Calculated properties

La5YN4 (C2/m) by r2SCAN meta-GGA → main component Vzz of the EFG tensor at Y 1.51 ×10²¹ V/m², (Vxx − Vyy)/Vzz at the Y site 0.88